| compound | space group | case | theory | remark | result |
|---|---|---|---|---|---|
| CoPdPt<sub>6</sub>Ge<sub>4</sub> | No. 6 | - | SevenNet-0 (machine-learned potential) | doubtful: it relaxed to a cell whose proportions differ from the given one's by over 8% | K<sub>0</sub> 126 GPa |
| CsPt<sub>2</sub>Se<sub>3</sub> | No. 166 | conduction electrons | r²SCAN+SOC | The undoped crystal's own electrons and holes change the coefficient by 10 μV/K or more up to 10¹⁸ per cm³ at 900 K, and the second set's often at heavier doping and lower temperature too. Those values hang on the gap, and on giving electrons and holes the same relaxation time. r2SCAN usually makes a gap too narrow. HSE06 gives these bands a gap of 1.59 eV | Seebeck coefficient (1e+18 cm⁻³ doping, 600 K) -592 uV/K; Seebeck coefficient (1e+19 cm⁻³ doping, 600 K) -395 uV/K; Seebeck coefficient (1e+20 cm⁻³ doping, 600 K) -206 uV/K; Seebeck coefficient (1e+21 cm⁻³ doping, 600 K) -61 uV/K |
| LuV2O6 | P-1 | at 300 K | r²SCAN+U | - | frequency at 50% cumulative lattice thermal conductivity 53 1/cm; frequency at 90% cumulative lattice thermal conductivity 245 1/cm |
| alpha-Zr<sub>5</sub>Si<sub>4</sub> | - | - | r²SCAN | - | plasma frequency along the a axis 2.5 eV; plasma frequency ω<sub>p</sub> along c 1.7 eV |
| gamma-indium monoselenide | No. 160 | substitutional O on the Se site, site 3a at 0 0 0.49, in the growth that favours it most | r²SCAN+rVV10 with HSE06 band edges | - | defect formation energy E^f for a mid-gap Fermi level 0.88 eV |
| Sr<sub>7</sub>Cu<sub>8</sub>RhO<sub>16</sub> | No. 139 | - | r²SCAN+U | - | elastic shear modulus 72 GPa; Young's modulus 181 GPa |
| BaIrAs | No. 198 | - | r²SCAN+rVV10 | - | D(E<sub>F</sub>) 0.26 per eV per atom |
| TaFeIrZn | No. 216 | - | r²SCAN | - | Ta 5d partial density of states at the Fermi level per eV per Ta atom 0.28; Fe 3d partial density of states at the Fermi level per eV per Fe atom 1.78; Ir 5d partial density of states at the Fermi level per eV per Ir atom 0.42; Zn 3d partial density of states at the Fermi level per eV per Zn atom 0.021 |